DFT results

Crystal  Symmetry  Theory  Result
Cs3K2CuSb2  C2/m  DFT (r2SCAN)  cell volume (Z = 2) 644.9 Å³
scandium gold sulfide ScAuS2  No. 160  AM05  cell volume (hexagonal axes) 239.4 Å³; number of atoms in the cell 12
Ge3Si  No. 51  DFT (r2SCAN)  cell volume 176.3 Å³; number of formula units Z 2
intermetallic HfNbFe  No. 74  DFT (r2SCAN)  cell volume 198.6 Å³; number of atoms in the cell 12; volume per atom 16.55 Å³